Computed values

Formula	Symmetry	Method	Remark	Result
MnGe3SSe3	Pm	rev-vdW-DF2	-	conventional cell volume 171.3 Å³; number of formula units Z 1
orthorhombic BaHgSe₂	Pmc2₁, No. 26	LAK	-	conventional cell volume (Z = 4) 535.0 Å³
rhombohedral MgSnAs₂	R3m, No. 160	SevenNet-l3i5 (machine-learned potential)	-	conventional cell volume (hexagonal axes) 342.6 Å³; number of formula units Z 3
tetragonal Fe₇InN₂	P4/mmm, No. 123	SCAN	doubtful	conventional cell volume 113.8 Å³; number of atoms in the cell 10